Crystal  Symmetry  Method  Result
AlMoNb2  No. 225  SOGGA11  unit cell volume (Z = 4) 267.7 Å³
La3Si4Zn2  No. 12  DFT (r2SCAN)  unit cell volume (18 atoms) 396.4 Å³
I2La2Te  No. 164  r2SCAN+D4  unit cell volume 196.9 Å³; number of formula units Z 1
BaGe3Si  No. 107  DFT (r2SCAN)  unit cell volume (10 atoms) 238.6 Å³
GeRu3  No. 4  DFT (r2SCAN)  unit cell volume 1113 Å³; number of atoms in the cell 80
Sn4Se7  C2  vdW-DF3-opt2  unit cell volume 597.7 Å³; number of atoms in the cell 22; volume per atom 27.17 Å³
FGeLaN2  No. 63  DFT (r2SCAN)  unit cell volume (Z = 4) 318.6 Å³
Fe2Pt3Ni3  Pmm2  EAM (force field)  unit cell volume (8 atoms) 97.59 Å³
Zr4O5N2  C2/m  DFT (PBEsol)  unit cell volume 313.7 Å³; number of formula units Z 2; volume per atom 14.26 Å³
MgNTi2  No. 164  DFT (r2SCAN)  unit cell volume 116.6 Å³; number of atoms in the cell 8
rhombohedral double perovskite Ba2BiO6Ta  -  DFT (PBEsol)  unit cell volume (hexagonal axes, 30 atoms) 466.7 Å³
AlN4Sc3  No. 11  PET-MAD-S 1.6 (machine-learned potential)  unit cell volume 168.5 Å³; number of atoms in the cell 16; volume per atom 10.53 Å³
BaSe4TlV  No. 11  r2SCAN+rVV10  unit cell volume (Z = 2) 419.9 Å³
Hf3N6NbTi2  No. 12  DFT (r2SCAN)  unit cell volume 259.2 Å³; number of atoms in the cell 24
CI2OS  No. 14  rVV10  unit cell volume 563.4 Å³; number of atoms in the cell 20
AsCdPd5  No. 123  DFT (r2SCAN)  unit cell volume (7 atoms) 113.7 Å³